{"formula": "Zr8C3N2", "sg": "C2/m, #12", "xc": "r²SCAN", "Zr 4d electron count per atom (filled states)": 2.8, "centre of gravity of the occupied Zr 4d states with respect to the Fermi energy [eV]": -2.60, "C 2p electron count per atom (filled states)": 3.3, "centre of gravity of the occupied C 2p states with respect to the Fermi energy [eV]": -3.37, "N 2p electron count per atom (filled states)": 4.1, "centre of gravity of the occupied N 2p states with respect to the Fermi energy [eV]": -4.87}
{"formula": "ordered BaIn0.75Al0.25", "sg": "Pmm2, #25", "xc": "r²SCAN", "Al 3p electron count per atom (filled states)": 2.7, "centre of gravity of the occupied Al 3p states with respect to the Fermi energy [eV]": -1.32}
{"formula": "Ni3P", "sg": "I-4, #82", "case": "(110)-oriented surface, top layer 2 Ni, then NiP", "xc": "r²SCAN", "γ_surf [J/m²]": 1.4}
{"formula": "ZnSiAsP", "sg": "I212121", "case": "As vacancy", "xc": "r²SCAN with HSE06 band edges", "300 K emission peak width (FWHM) for capture of a VBM hole by the -1 charge state [eV]": 0.36}
{"formula": "Pt4Ga3Ge", "sg": "Pm, #6", "xc": "r²SCAN", "remark": "metallic, and in good metals electrons carry most of the heat", "B/G ratio": 2.66, "longitudinal wave speed c_L [km/s]": 3.72, "shear wave velocity [km/s]": 1.86, "average sound speed v_avg [km/s]": 2.09, "characteristic Debye temperature Θ [K]": 245, "glass limit of κ_lat [W m-1 K-1]": 0.64}
{"formula": "Fd-3m ZnAl2O4(110) on P31c Si3N4(10-10)", "xc": "r²SCAN+rVV10 with HSE06 band edges", "valence band step from Si3N4 to ZnAl2O4 [eV]": -0.938, "conduction band step from Si3N4 to ZnAl2O4 [eV]": -1.04}
{"formula": "C26H28N6O4S2", "sg": "P-1, #2", "xc": "r²SCAN+rVV10", "m*_DOS (electrons) [m₀]": 9.1, "effective conduction band density of states (300 K) [cm^-3]": 6.9e+20, "gap to the next-higher conduction band [eV]": 0.02, "hole effective mass m_h* [m₀]": 12, "density of states effective mass of holes [m₀]": 7.5, "effective density of states in the valence band at 300 K [cm^-3]": 5.1e+20}
{"formula": "HoPtBi", "sg": "F-43m, #216", "xc": "r²SCAN", "compression modulus [GPa]": 101}